DFT results

* CoPt₄Ni₂Cu (space group P4mm, No. 99): PBEsol volume 13.0 Å^3/atom
* SrMn₂F₆ (space group P3̄1m, No. 162): BEEF-vdW volume 16.1 Å^3/atom
* HfRe (space group Pm3̄m, No. 221): SevenNet-0 (machine-learned potential) volume 17.7 Å^3/atom
* PbCdUO₆ (space group Pmma, No. 51): r2SCAN volume 14.2 Å^3/atom